First-principles data

Task: estimate the SCAN result for rhombohedral TaW4 [R-3m].
Answer: unit-cell volume (hexagonal axes) 237.2 Å³ and number of formula units Z 3

Task: estimate the PBEsol result for GaAlPSb [R3m].
Answer: unit-cell volume (hexagonal axes, 12 atoms) 294.5 Å³